Calculated properties

ZnNi9O10 (space group P-1) / HSE06 / unit-cell volume: 183.4 Å³ / number of atoms in the cell: 20